DFT results

amorphous Ta12.4Ga8.5Ti7.2Si4.6O67.3 by r2SCAN+rVV10 (remark: a learned potential made the glass; this method failed its lab check; its conductivities tend to be low) → Allen–Feldman thermal conductivity κAF at 300 K 0.705 W/m-K, thermal diffusivity coefficient at 300 K 0.316 mm²/s
amorphous Hf18.8La13.4Al4O63.8 by r2SCAN+rVV10 (remark: a learned potential made the glass; this method failed its lab check; its conductivities tend to be low) → Allen–Feldman thermal conductivity κAF at 300 K 0.761 W/m-K, thermal diffusivity coefficient at 300 K 0.330 mm²/s
amorphous silicon yttrium boron oxide (Y/(Si+Y+B) = 0.18, B/(Si+Y+B) = 0.05) by r2SCAN+rVV10 (remark: a learned potential made the glass; this method failed its lab check; its conductivities tend to be low) → Allen–Feldman thermal conductivity κAF at 300 K 0.749 W/m-K, thermal diffusivity coefficient at 300 K 0.409 mm²/s
amorphous Ta16.9Ba6.2Ti5.5Ge3.9O67.4 by r2SCAN+rVV10 (remark: a learned potential made the glass; this method failed its lab check; its conductivities tend to be low) → Allen–Feldman thermal conductivity κAF at 300 K 0.602 W/m-K, thermal diffusivity coefficient at 300 K 0.282 mm²/s
amorphous Sb34Ge6Se60 by r2SCAN+rVV10 (remark: a learned potential made the glass; this method failed its lab check; its conductivities tend to be low) → Allen–Feldman thermal conductivity κAF at 300 K 0.164 W/m-K, thermal diffusivity coefficient at 300 K 0.128 mm²/s
amorphous AsSe (atomic ratio As:Se = 37:63) by r2SCAN+rVV10 (remark: a learned potential made the glass; this method failed its lab check; its conductivities tend to be low) → Allen–Feldman thermal conductivity κAF at 300 K 0.148 W/m-K, thermal diffusivity coefficient at 300 K 0.111 mm²/s
amorphous Zr10.6Ta9Al8.7Hf5O66.7 by r2SCAN+rVV10 (remark: a learned potential made the glass; this method failed its lab check; its conductivities tend to be low) → Allen–Feldman thermal conductivity κAF at 300 K 0.874 W/m-K, thermal diffusivity coefficient at 300 K 0.356 mm²/s
amorphous Sn63In37 oxide by r2SCAN+rVV10 (remark: a learned potential made the glass; this method failed its lab check; its conductivities tend to be low) → Allen–Feldman thermal conductivity κAF at 300 K 0.813 W/m-K, thermal diffusivity coefficient at 300 K 0.328 mm²/s